DFT results

Ag₃SeF₂ [Immm] by r2SCAN+rVV10 → cell volume V 196.7 Å³, number of formula units Z 2
Pd-Cd-Al compound PdCd₂Al [Pm] by MACE-MPA-0 (machine-learned potential) → unit cell volume 154.8 Å³, number of formula units Z 2, volume per atom 19.35 Å³
monoclinic cupric fluoride by r2SCAN meta-GGA → conventional cell volume 68.88 Å³, number of atoms in the cell 6
BiCuF₆ (bismuth copper fluoride) [R3̄m] by r2SCAN meta-GGA → volume of the conventional unit cell (hexagonal axes) 276.2 Å³, number of formula units Z 3, volume per atom 11.51 Å³
Ga₄BAs₃Sb₂ [Cm] by DFT (PBEsol) → conventional cell volume 453.4 Å³, number of atoms in the cell 20, volume per atom 22.67 Å³
Sc-Mn-Pd compound ScMnPd₆ [P4/mmm] by r2SCAN meta-GGA → unit cell volume (8 atoms) 122.4 Å³
Mg₇VO₈ (magnesium vanadium oxide) [P4/mmm] by r2SCAN+U → unit cell volume 150.7 Å³, number of formula units Z 1
Hg₄SSeTe₂ [Amm2] by DFT-LDA → volume of the unit cell 479.0 Å³, number of formula units Z 2, volume per atom 29.94 Å³
hexagonal beta-CuCNS by DFT-LDA → unit cell volume (Z = 2) 127.3 Å³
InSb₃S₆ [P2₁/m] by PET-OMAD-S+D3(BJ) (machine-learned potential) → unit cell volume 448.1 Å³, number of formula units Z 2, volume per atom 22.41 Å³
Ti₄Mo₄C₃N [I4mm] by r2SCAN meta-GGA → unit-cell volume (Z = 2) 295.0 Å³
Li₂SOH₂ [Pm] by r2SCAN meta-GGA → unit cell volume 70.01 Å³, number of atoms in the cell 6, volume per atom 11.67 Å³
HfSiO4 [C2/c] by MACE-MPA-0+D3(BJ) (machine-learned potential) → cell volume V (Z = 4) 445.0 Å³
Mg-Ni-Al compound MgNiAl₅ [P2/m] by r2SCAN meta-GGA → cell volume 1129 Å³, number of atoms in the cell 70, volume per atom 16.13 Å³
elpasolite K₂LiScF₆ by DFT (PBEsol) → cell volume (Z = 4) 535.5 Å³, volume per atom 13.39 Å³
Rb₂KInF₆ (rubidium potassium indium fluoride) [Fm3̄m] by DFT (PBE) → conventional cell volume 804.8 Å³, number of atoms in the cell 40
Li₄CuNBrCl [Imm2] by DFT-LDA → cell volume V (16 atoms) 244.0 Å³
Ca₂CuAuP₂ (calcium copper gold phosphide) [P6̄m2] by r2SCAN meta-GGA → unit cell volume (Z = 1) 118.2 Å³, volume per atom 19.70 Å³
Ba₂Se₃ (barium selenide) [P1̄] by DFT (PBEsol) → volume of the conventional unit cell (Z = 1) 163.6 Å³
NbSiAs2Te [P3m1] by r2SCAN+rVV10 → conventional cell volume 118.1 Å³, number of atoms in the cell 5, volume per atom 23.62 Å³
Ti3In5 [Pmmm] by MACE-MPA-0 (machine-learned potential) → cell volume V 160.9 Å³, number of formula units Z 1
Zr₂TiPd₂Ni₂As₄ [Pm] by r2SCAN meta-GGA → volume of the unit cell (Z = 1) 182.8 Å³, volume per atom 16.62 Å³
Ca3ZnAl [Cmcm] by r2SCAN meta-GGA → conventional cell volume 573.0 Å³, number of atoms in the cell 20
BaCu₂SiSe₂Te₂ [C2] by HSE06 hybrid DFT → volume of the unit cell (16 atoms) 445.4 Å³, volume per atom 27.84 Å³
Ru-Al compound Ru₂Al₃ [I4/mmm] by DFT (PBE) → cell volume V 138.5 Å³, number of atoms in the cell 10, volume per atom 13.85 Å³
Mg-Au-In compound Mg₃Au₄In [P4/mmm] by r2SCAN meta-GGA → volume of the unit cell (Z = 1) 144.5 Å³, volume per atom 18.06 Å³
AuGaTe₂ (gold gallium telluride) [I4̄2d] by DFT-LDA → volume of the conventional unit cell (Z = 4) 457.7 Å³, volume per atom 28.61 Å³
Th₅Sb₃ (thorium antimonide) [P6₃/mcm] by SevenNet-l3i5 (machine-learned potential) → volume of the conventional unit cell (Z = 2) 478.0 Å³
magnesium chromite [Cmcm] by revTPSS → volume of the unit cell (28 atoms) 261.5 Å³
Sc-Hf-Ag compound Sc₃HfAg₄ [P4/mmm] by BLYP → cell volume V (8 atoms) 168.2 Å³
Mg3ZnAl3Ge2 [P-62m] by DFT (PBEsol) → unit-cell volume 160.8 Å³, number of atoms in the cell 9, volume per atom 17.86 Å³
C₄H₆Se₂ [P2₁/c] by r2SCAN+D3(BJ)-ATM → volume of the unit cell 619.4 Å³, number of atoms in the cell 48, volume per atom 12.90 Å³